{"compound": "KLaTi2O6", "space_group": "Pmm2", "method": "SevenNet-0 (machine-learned potential)", "cell volume V (Z = 1) [Å³]": 123.7}
{"compound": "Ge5Si3", "space_group": "Cm", "method": "DFT (LDA)", "unit-cell volume [Å³]": 343.2, "number of atoms in the cell": 16}
{"compound": "Y2SnTe5Se2", "space_group": "Cmcm", "method": "r²SCAN+rVV10", "unit-cell volume [Å³]": 1138, "number of formula units Z": 4}
{"compound": "rhombohedral CsRb2Au3Bi2", "space_group": "No. 166", "method": "rev-vdW-DF2", "volume of the conventional unit cell (hexagonal axes, 24 atoms) [Å³]": 827.0}
{"compound": "hexagonal Na2PbSnO4", "space_group": "No. 187", "method": "revTPSS", "unit cell volume (Z = 1) [Å³]": 128.5, "volume per atom [Å³]": 16.06}
{"compound": "monoclinic Zr2Mo2CN", "space_group": "No. 10", "method": "SevenNet-0 (machine-learned potential)", "conventional cell volume (Z = 1) [Å³]": 86.46}
{"compound": "Ir2CuZn", "space_group": "P4mm", "method": "OFR2", "unit cell volume (4 atoms) [Å³]": 53.33, "volume per atom [Å³]": 13.33}
{"compound": "monoclinic Ta2PdS6", "space_group": "No. 12", "method": "HSE06+D3(BJ)", "conventional cell volume [Å³]": 326.8, "number of atoms in the cell": 18, "volume per atom [Å³]": 18.16}
{"compound": "monoclinic Ti4Ir2Pd3", "space_group": "No. 12", "method": "DFT-r2SCAN", "unit-cell volume (18 atoms) [Å³]": 273.2, "volume per atom [Å³]": 15.18}
{"compound": "monoclinic InPbI2Br", "space_group": "No. 8", "method": "DFT-r2SCAN", "conventional cell volume [Å³]": 836.4, "number of atoms in the cell": 20}
{"compound": "Na3ZnSb3", "space_group": "C2/m", "method": "r²SCAN+rVV10", "conventional cell volume [Å³]": 751.8, "number of formula units Z": 4}
{"compound": "LaCoH6", "space_group": "R-3m", "method": "DFT-r2SCAN", "unit cell volume (hexagonal axes) [Å³]": 202.1, "number of formula units Z": 3}